Sr$_2$CaO$_3$ (#164), point defect O$_\text{i}$; HSE; trap level E$_t$ − E$_v$ (+1/0) 0.27 eV; trap depth E$_c$ − E$_t$ (+1/0) 4.60 eV; trap level E$_t$ − E$_v$ (0/-2) 3.13 eV; trap depth E$_c$ − E$_t$ (0/-2) 1.74 eV